{"formula": "delafossite CuFeO2", "sg": "R-3m", "xc": "r2SCAN+U+rVV10", "stabilization energy of the lowest collinear or noncollinear state relative to the ferromagnet [meV per magnetic atom]": 11}